First-principles data

| crystal | symmetry | functional | remark | result |
|---|---|---|---|---|
| Ti4WSiB2 | I4/mcm | r2SCAN meta-GGA | - | total spin moment 0.00 μB per formula unit |
| SrCa2BN3 | P4/mmm | r2SCAN meta-GGA | - | net moment 0.00 μB/formula unit |
| orthorhombic AgCsF6Mn | No. 74 | PBE+U | - | net moment per formula unit 3.75 μB |
| tetragonal Co2NpSi2 | No. 139 | HSE06 hybrid DFT | - | total spin moment per formula unit 0.00 μB |
| orthorhombic As2Co2FeMn | No. 26 | PBEsol+SOC | another spin order may be lower | total magnetic moment 5.60 μB/formula unit |
| cubic I6ScW | No. 225 | r2SCAN+rVV10 | - | total magnetic moment 0.00 μB/formula unit |
| GaAlTe2 | Pna21 | r2SCAN meta-GGA | - | total spin moment 0.00 μB/formula unit |
| triclinic BaBr4Pb | No. 2 | r2SCAN+rVV10 | - | net moment per formula unit 0.00 μB |
| rhombohedral Al4CoPtRh2 | No. 166 | DFT (PBEsol) | - | total spin moment 0.96 μB per formula unit |
| rhombohedral BBrNi2O6 | No. 146 | r2SCAN+U | - | magnetic moment per formula unit 0.00 μB |
| orthorhombic LuN3Ta | No. 55 | r2SCAN meta-GGA | - | total magnetic moment 0.00 μB/formula unit |
| rhombohedral OSeZr | No. 166 | r2SCAN+rVV10 | - | total magnetic moment 0.00 μB per formula unit |
| trigonal CuHg3Pd5 | No. 162 | r2SCAN meta-GGA | - | total magnetic moment 0.00 μB/formula unit |
| hexagonal Rh3Th7 | No. 186 | LAK | - | magnetic moment 1.04 μB/formula unit |
| monoclinic CuF6ScSr | No. 12 | r2SCAN meta-GGA | - | total magnetic moment 0.00 μB/formula unit |
| hexagonal PbSe2Ta | No. 187 | r2SCAN+rVV10 | - | total magnetic moment per formula unit 0.00 μB |